Calculated properties

When AgCuGa2Te2S2 (C2) is calculated with PBEsol, the unit cell volume (Z = 2) is 375.7 Å³.